r²SCAN gives LiLuO2 (#141) a ρ of 7.50 g cm⁻³, an energy above the convex hull of competing phases of 7 meV/atom and an E_coh per atom of 6.07 eV/atom.
r²SCAN predicts that Rb2LiAsO4 (#36) has a ρ of 3.93 g cm⁻³, an energy above the convex hull of competing phases of -8 meV/atom and an E_coh per atom of 4.11 eV/atom.
r²SCAN gives Na2ZrCl6 (P21/c) a ρ of 2.52 g cm⁻³, an energy above the convex hull of competing phases of -28 meV/atom and an E_coh per atom of 3.87 eV/atom. In the lab, Na2ZrCl6 (P-3m1) shows a density of 2.43 g/cm³ (298 K).
r²SCAN predicts that K2Cd3Bi4 (#64) has a ρ of 7.35 g cm⁻³, an energy above the convex hull of competing phases of 87 meV/atom, an E_coh per atom of 1.77 eV/atom and a density of states at the Fermi level of 0.53 per eV per atom.